Q: What does r2SCAN give for Li2ZrS3 (C2/m)?
A: The cell volume V (24 atoms) is 435.1 Å³ and the volume per atom is 18.13 Å³.

Task: estimate the PBEsol result for Heusler Ni2HfAl (Fm-3m).
Answer: cell volume V (16 atoms) 218.4 Å³

Task: estimate the MACE-MPA-0 (machine-learned potential) result for NaLaZrTiO6 (P2/m).
Answer: cell volume V (Z = 1) 128.8 Å³

Task: estimate the PET-OMat-S+D3(BJ) (machine-learned potential) result for Sb2Te3 (R-3m).
Answer: cell volume V (hexagonal axes) 479.0 Å³, number of formula units Z 3 and volume per atom 31.93 Å³

Q: What does LDA give for Au6In2Sn (C2/m)?
A: The cell volume V is 334.7 Å³ and the number of atoms in the cell is 18.

Q: What does PBEsol give for YSc2S3 (P-3m1)?
A: The cell volume V (Z = 1) is 108.8 Å³ and the volume per atom is 18.13 Å³.

Task: estimate the r2SCAN result for Pd2Sn (P-62m).
Answer: cell volume V 152.9 Å³ and number of formula units Z 3

Q: What does r2SCAN give for CuAgSnS2Se (P21)?
A: The cell volume V is 277.9 Å³, the number of formula units Z is 2 and the volume per atom is 23.16 Å³.